Simulation summary

Task: estimate the DFT-r2SCAN result for Ca4AgIn (P21/m).
Answer: hyperbolic bandwidth 0.00 eV and mean imaginary part of the interband dielectric function from 800 to 2500 nm 35

Q: What does DFT-r2SCAN give for monoclinic ScMgZn₁₁ (C2/m)?
A: The hyperbolic bandwidth is 0.00 eV and the mean imaginary part of the interband dielectric function from 800 to 2500 nm is 51.

Q: What does DFT-r2SCAN give for Sr2Au3Al6 (P-62m)?
A: The hyperbolic bandwidth is 0.00 eV and the mean imaginary part of the interband dielectric function from 800 to 2500 nm is 51.

Q: What does DFT-r2SCAN give for rhombohedral Ca₄Ag₃Sn (R3̄m)?
A: The hyperbolic bandwidth is 0.00 eV and the mean imaginary part of the interband dielectric function from 800 to 2500 nm is 28.

Q: What does r2SCAN+rVV10 give for monoclinic CsTl₂TeSe (P2₁/m)?
A: The hyperbolic bandwidth is 0.72 eV and the mean imaginary part of the interband dielectric function from 800 to 2500 nm is 1.4.

Task: estimate the DFT-r2SCAN result for orthorhombic LaRhIrAl₅ (Imm2).
Answer: hyperbolic bandwidth 0.00 eV and mean imaginary part of the interband dielectric function from 800 to 2500 nm 34

Q: What does DFT-r2SCAN give for Ba2Pt4InGe3 (P-4m2)?
A: The hyperbolic bandwidth is 0.00 eV and the mean imaginary part of the interband dielectric function from 800 to 2500 nm is 37.

Q: What does DFT-r2SCAN give for orthorhombic YNiZn (Pnma)?
A: The hyperbolic bandwidth is 0.00 eV and the mean imaginary part of the interband dielectric function from 800 to 2500 nm is 43.

Task: estimate the DFT-r2SCAN result for La3Rh2PdIn3 (P-62m).
Answer: hyperbolic bandwidth 0.00 eV and mean imaginary part of the interband dielectric function from 800 to 2500 nm 35

Q: What does r2SCAN+rVV10 give for hexagonal TaWSe₄ (P6̄m2)?
A: The hyperbolic bandwidth is 0.16 eV and the mean imaginary part of the interband dielectric function from 800 to 2500 nm is 2.4.

Q: What does DFT-r2SCAN give for monoclinic PtAgAu (C2/m)?
A: The hyperbolic bandwidth is 0.00 eV and the mean imaginary part of the interband dielectric function from 800 to 2500 nm is 29.

Q: What does DFT-r2SCAN give for tetragonal Y₂Pt₄ZnSi₃ (P4̄m2)?
A: The hyperbolic bandwidth is 0.00 eV and the mean imaginary part of the interband dielectric function from 800 to 2500 nm is 30.